Calculated properties

Within r2SCAN+rVV10, La6As3SeS2 (space group C2/m) is found to have a nearest neighbours (La–As) of 3.00 Å, a nearest neighbours (La–S) of 3.01 Å and a nearest neighbours (La–Se) of 3.06 Å.
Within r2SCAN+U, CuFe₃P₄O₁₆ (space group Pm, no. 6) is found to have a nearest neighbours (P–O) of 1.51 Å, a nearest neighbours (Cu–O) of 1.91 Å and a nearest neighbours (Fe–O) of 1.91 Å.
Within r2SCAN+rVV10, SnP₂O₆ (space group P2₁/c, no. 14) is found to have a nearest neighbours (P–O) of 1.48 Å and a nearest neighbours (Sn–O) of 2.15 Å.
PdY₂Te (space group R3m, no. 160) was studied in r2SCAN+rVV10, where its nearest neighbours (Y–Pd) equals 2.83 Å and its nearest neighbours (Y–Te) equals 3.18 Å.
Ba₅Si₂N₆ (space group C2/m, no. 12) was studied in r2SCAN meta-GGA, where its nearest neighbours (Si–N) equals 1.75 Å and its nearest neighbours (Ba–N) equals 2.63 Å.
Within r2SCAN meta-GGA, Li6MgBr2Cl6 (space group Fm-3m) is found to have a nearest neighbours (Mg–Cl) of 2.51 Å and a nearest neighbours (Li–Br) of 2.62 Å.
Within r2SCAN meta-GGA, Al₄Ag₄Sr₃ (space group I4̄3m, no. 217) is found to have a nearest neighbours (Ag–Al) of 2.55 Å and a nearest neighbours (Sr–Ag) of 3.33 Å.
Within r2SCAN+rVV10, ScInSe2 (space group R3m) is found to have a nearest neighbours (Sc–Se) of 2.71 Å and a nearest neighbours (In–Se) of 3.21 Å.
Within r2SCAN+rVV10, La₁₄CSb₈O₇ (space group P4bm, no. 100) is found to have a nearest neighbours (La–O) of 2.23 Å, a nearest neighbours (La–C) of 2.38 Å and a nearest neighbours (La–Sb) of 3.30 Å.
Within r2SCAN meta-GGA, RuTa₂Zr₂ (space group I4/mmm, no. 139) is found to have a nearest neighbours (Ta–Ta) of 2.78 Å and a nearest neighbours (Zr–Ru) of 2.85 Å.
C₁₄H₁₈N₂OS (space group P1̄, no. 2) was studied in r2SCAN+rVV10, where its nearest neighbours (H–N) equals 1.03 Å, its nearest neighbours (C–H) equals 1.08 Å, its nearest neighbours (C–N) equals 1.33 Å, its nearest neighbours (C–C) equals 1.34 Å, its nearest neighbours (C–O) equals 1.35 Å and its nearest neighbours (C–S) equals 1.70 Å.
C₇H₁₀N₆O₈S (space group P1̄, no. 2) was studied in r2SCAN+rVV10, where its nearest neighbours (H–O) equals 0.97 Å, its nearest neighbours (H–N) equals 1.01 Å, its nearest neighbours (C–H) equals 1.08 Å, its nearest neighbours (O–N) equals 1.23 Å, its nearest neighbours (C–O) equals 1.24 Å and its nearest neighbours (C–N) equals 1.33 Å.
Within r2SCAN+rVV10, PuK₂I₄Cl₂ (space group C2/m, no. 12) is found to have a nearest neighbours (Pu–Cl) of 2.58 Å, a nearest neighbours (Pu–I) of 2.99 Å and a nearest neighbours (K–Cl) of 3.15 Å.
Within r2SCAN meta-GGA, LaAg5 (space group P6/mmm) is found to have a nearest neighbours (Ag–Ag) of 2.72 Å and a nearest neighbours (La–Ag) of 3.36 Å.
Within r2SCAN+rVV10, Rb2NaBiBr6 (space group P21/c) is found to have a nearest neighbours (Bi–Br) of 2.85 Å, a nearest neighbours (Na–Br) of 2.89 Å and a nearest neighbours (Rb–Br) of 3.41 Å.
Yb4Zr3O12 (space group P1) was studied in r2SCAN meta-GGA, where its nearest neighbours (Zr–O) equals 2.06 Å and its nearest neighbours (Yb–O) equals 2.17 Å.
InMn₂Cs₃Cl₉ (space group P3̄m1, no. 164) was studied in r2SCAN+U+rVV10, where its nearest neighbours (Mn–Cl) equals 2.52 Å, its nearest neighbours (In–Cl) equals 2.71 Å and its nearest neighbours (Cs–Cl) equals 3.65 Å.
La3BiCu2O8 (space group P4mm) was studied in r2SCAN+U, where its nearest neighbours (Cu–O) equals 1.99 Å, its nearest neighbours (Bi–O) equals 2.32 Å and its nearest neighbours (La–O) equals 2.34 Å.
Within r2SCAN meta-GGA, YScSn (space group P4/nmm) is found to have a nearest neighbours (Sc–Sn) of 3.07 Å and a nearest neighbours (Y–Sn) of 3.20 Å.
Within r2SCAN meta-GGA, Cr₃P (space group I4̄, no. 82) is found to have a nearest neighbours (Cr–P) of 2.38 Å.
Within r2SCAN+rVV10, GaSb₄Te₇ (space group P3̄m1, no. 164) is found to have a nearest neighbours (Ga–Te) of 2.95 Å and a nearest neighbours (Sb–Te) of 2.99 Å.
AlGa₂Sc₆ (space group Immm, no. 71) was studied in r2SCAN meta-GGA, where its nearest neighbours (Ga–Ga) equals 2.45 Å, its nearest neighbours (Sc–Ga) equals 2.66 Å and its nearest neighbours (Sc–Al) equals 2.95 Å.
LaY2As3 (space group Immm) was studied in r2SCAN+rVV10, where its nearest neighbours (Y–As) equals 2.91 Å and its nearest neighbours (La–As) equals 2.98 Å.
Within r2SCAN+rVV10, NpSc₃Tl₄Se₈ (space group R3̄m, no. 166) is found to have a nearest neighbours (Sc–Se) of 2.74 Å, a nearest neighbours (Np–Se) of 2.88 Å and a nearest neighbours (Tl–Se) of 3.18 Å.